LaGaO3 (Pm-3m) was studied in r2SCAN+D3(BJ), where its unit cell volume equals 58.02 Å³ and its number of atoms in the cell equals 5.